First-principles data

BiCl₄N₃S₄ (P-1) was studied in r2SCAN+rVV10, where its second-order elastic constant C24 equals -1.2 GPa, its second-order elastic constant C25 equals -1.4 GPa, its second-order elastic constant C26 equals 0.5 GPa, its second-order elastic constant C34 equals -0.1 GPa, its second-order elastic constant C35 equals -1.3 GPa and its second-order elastic constant C36 equals 0.5 GPa.
Within DFT-r2SCAN, CCa₂IrZn (P4/mmm) is found to have a second-order elastic constant C11 of 142 GPa, a second-order elastic constant C12 of 10.6 GPa, a second-order elastic constant C13 of 26.4 GPa, a second-order elastic constant C33 of 413 GPa, a second-order elastic constant C44 of 28.9 GPa and a second-order elastic constant C66 of 19.7 GPa.
Within DFT-r2SCAN, InNd₂Ni₂ (P4/mbm) is found to have a second-order elastic constant C11 of 107 GPa, a second-order elastic constant C12 of 58.7 GPa, a second-order elastic constant C13 of 63.7 GPa, a second-order elastic constant C33 of 104 GPa, a second-order elastic constant C44 of 44.0 GPa and a second-order elastic constant C66 of 40.1 GPa.
Within r2SCAN+rVV10, Br₃Rh (C2/m) is found to have a second-order elastic constant C44 of 6.6 GPa, a second-order elastic constant C55 of 7.1 GPa, a second-order elastic constant C66 of 23.8 GPa, a second-order elastic constant C15 of 0.0 GPa, a second-order elastic constant C25 of -1.0 GPa and a second-order elastic constant C35 of -0.5 GPa.
Within DFT-r2SCAN, Ti4GeSe8 (R-3m) is found to have a second-order elastic constant C11 of 111 GPa, a second-order elastic constant C12 of 20.1 GPa, a second-order elastic constant C13 of 19.3 GPa, a second-order elastic constant C33 of 57.2 GPa, a second-order elastic constant C44 of 26.7 GPa and a second-order elastic constant C14 of -8.0 GPa.
Within DFT-r2SCAN, In₄RuSr (Pmma) is found to have a second-order elastic constant C11 of 89.7 GPa, a second-order elastic constant C12 of 55.5 GPa, a second-order elastic constant C13 of 41.9 GPa, a second-order elastic constant C22 of 89.1 GPa, a second-order elastic constant C23 of 42.9 GPa and a second-order elastic constant C33 of 87.6 GPa.
elpasolite-type F₆GaK₂Na was studied in DFT-r2SCAN, where its second-order elastic constant C11 equals 106 GPa, its second-order elastic constant C12 equals 26.1 GPa and its second-order elastic constant C44 equals 26.4 GPa.
Within DFT-r2SCAN, NbSV₂ (Cmcm) is found to have a second-order elastic constant C11 of 329 GPa, a second-order elastic constant C12 of 154 GPa, a second-order elastic constant C13 of 161 GPa, a second-order elastic constant C22 of 334 GPa, a second-order elastic constant C23 of 155 GPa and a second-order elastic constant C33 of 321 GPa.
BaF₉Fe₂Na (P2₁/c) was studied in r2SCAN+U, where its second-order elastic constant C11 equals 79.6 GPa, its second-order elastic constant C12 equals 33.7 GPa, its second-order elastic constant C13 equals 34.1 GPa, its second-order elastic constant C22 equals 95.4 GPa, its second-order elastic constant C23 equals 41.0 GPa and its second-order elastic constant C33 equals 87.4 GPa.
Within DFT-r2SCAN, O₆Y₃Zr (R-3) is found to have a second-order elastic constant C11 of 234 GPa, a second-order elastic constant C12 of 87.3 GPa, a second-order elastic constant C13 of 127 GPa, a second-order elastic constant C33 of 231 GPa, a second-order elastic constant C44 of 62.7 GPa and a second-order elastic constant C14 of -1.4 GPa.
OPSbSr₄ (I4mm) was studied in r2SCAN+rVV10 and r2SCAN, where its second-order elastic constant C11 equals 98.8 GPa, its second-order elastic constant C12 equals 26.9 GPa, its second-order elastic constant C13 equals 25.6 GPa, its second-order elastic constant C33 equals 81.3 GPa, its second-order elastic constant C44 equals 29.0 GPa and its second-order elastic constant C66 equals 34.4 GPa.
VW (Pm-3m) was studied in DFT-r2SCAN, where its second-order elastic constant C11 equals 386 GPa, its second-order elastic constant C12 equals 195 GPa and its second-order elastic constant C44 equals 43.9 GPa.
Within DFT-r2SCAN, Sc2Mn2Ga2C (C2/m) is found to have a second-order elastic constant C46 of -1.0 GPa.
SrCuZn2Al (Imm2) was studied in DFT-r2SCAN, where its second-order elastic constant C11 equals 100 GPa, its second-order elastic constant C12 equals 24.8 GPa, its second-order elastic constant C13 equals 56.4 GPa, its second-order elastic constant C22 equals 109 GPa, its second-order elastic constant C23 equals 49.8 GPa and its second-order elastic constant C33 equals 87.2 GPa.
Within r2SCAN+rVV10, C₇H₁₂Li₂O₁₁S (P-1) is found to have a second-order elastic constant C45 of 2.8 GPa, a second-order elastic constant C46 of -3.8 GPa and a second-order elastic constant C56 of -2.1 GPa.
CsKNi(CN)4 (C2/c) was studied in DFT-r2SCAN, where its second-order elastic constant C11 equals 21.9 GPa, its second-order elastic constant C12 equals 8.2 GPa, its second-order elastic constant C13 equals 6.7 GPa, its second-order elastic constant C22 equals 31.2 GPa, its second-order elastic constant C23 equals 13.6 GPa and its second-order elastic constant C33 equals 35.7 GPa.
Within r2SCAN+rVV10, C₄H₆CdO₂S₄ (C2/c) is found to have a second-order elastic constant C46 of 2.1 GPa.
Within DFT-r2SCAN, Ca2MgP2 (Cmc21) is found to have a second-order elastic constant C11 of 123 GPa, a second-order elastic constant C12 of 32.9 GPa, a second-order elastic constant C13 of 31.4 GPa, a second-order elastic constant C22 of 94.8 GPa, a second-order elastic constant C23 of 35.2 GPa and a second-order elastic constant C33 of 70.3 GPa.
PSSb (P1) was studied in r2SCAN+rVV10, where its second-order elastic constant C44 equals 14.6 GPa, its second-order elastic constant C55 equals 25.9 GPa, its second-order elastic constant C66 equals 10.1 GPa, its second-order elastic constant C14 equals -6.6 GPa, its second-order elastic constant C15 equals 1.9 GPa and its second-order elastic constant C16 equals -0.2 GPa.
Within DFT-r2SCAN, C₂CoY (Cc) is found to have a second-order elastic constant C44 of 78.3 GPa, a second-order elastic constant C55 of 77.4 GPa, a second-order elastic constant C66 of 118 GPa, a second-order elastic constant C15 of 5.0 GPa, a second-order elastic constant C25 of -2.7 GPa and a second-order elastic constant C35 of 6.0 GPa.
Mg3Au4Al7 (C2/m) was studied in DFT-r2SCAN, where its second-order elastic constant C11 equals 138 GPa, its second-order elastic constant C12 equals 64.8 GPa, its second-order elastic constant C13 equals 69.5 GPa, its second-order elastic constant C22 equals 156 GPa, its second-order elastic constant C23 equals 84.4 GPa and its second-order elastic constant C33 equals 137 GPa.
Within r2SCAN+rVV10 and r2SCAN, I₃NbO (C2) is found to have a second-order elastic constant C44 of 10.6 GPa, a second-order elastic constant C55 of 5.9 GPa, a second-order elastic constant C66 of 8.9 GPa, a second-order elastic constant C15 of 1.7 GPa, a second-order elastic constant C25 of 0.3 GPa and a second-order elastic constant C35 of -0.8 GPa.
Within DFT-r2SCAN, GeSi (P21) is found to have a second-order elastic constant C44 of 75.8 GPa, a second-order elastic constant C55 of 75.8 GPa, a second-order elastic constant C66 of 75.8 GPa, a second-order elastic constant C15 of -0.2 GPa, a second-order elastic constant C25 of -0.1 GPa and a second-order elastic constant C35 of -0.2 GPa.
Cr₂FeIrO₈ (Cmmm) was studied in r2SCAN+U, where its second-order elastic constant C11 equals 439 GPa, its second-order elastic constant C12 equals 29.8 GPa, its second-order elastic constant C13 equals 147 GPa, its second-order elastic constant C22 equals 447 GPa, its second-order elastic constant C23 equals 174 GPa and its second-order elastic constant C33 equals 405 GPa.